First-principles data

| compound | space group | functional | result |
|---|---|---|---|
| InReS3 | P-1 | r2SCAN+rVV10 | unit cell volume (20 atoms) 435.6 Å³ |
| CaMgRh₂B₂ | P-3m1, trigonal | r2SCAN | conventional cell volume (Z = 1) 91.92 Å³ |
| epsilon-iron monosilicide | - | PBE | volume of the conventional unit cell 88.96 Å³; number of atoms in the cell 8; volume per atom 11.12 Å³ |
| NiAuSn₄ | P4/mmm, tetragonal | SCAN | unit cell volume (6 atoms) 132.7 Å³ |